Calculated properties

Formula; Symmetry; Method; Resistivity temperature coefficient α at 300 K [% per K]; Volume resistivity at 77 K [μΩ-cm]; ρ_wire (8 nm, 300 K, best of three axes) [μΩ-cm]; Current-weighted electron mean free path at 300 K [nm]; Transport relaxation time τ_tr (Drude model, 300 K) [fs]; Electronic heat conductivity λ_e at 300 K by the Wiedemann–Franz–Lorenz law [W/(m K)]
SrZn11; I41/amd; r²SCAN; 0.35; 2.7; 37; 17; 18; 47
intermetallic TaW; Cm, monoclinic; PBEsol+SOC; 0.36; 1.1; 15; 12; 15; 100